## K1 La1 Se1 Te1 in R3m
HSE06 results
calculated minimum direct band gap: 2.92 eV
calculated SOC-corrected band gap: 2.12 eV

## CrBr2Cl in C2/m
HSE06 results
calculated minimum direct band gap: 3.05 eV

## Y4InN5 in C2/m
HSE06 results
calculated minimum direct band gap: 2.19 eV

## Hf2 N3 O2 Ta1 in Cmcm
HSE06 results
calculated minimum direct band gap: 3.02 eV
calculated SOC-corrected band gap: 3.03 eV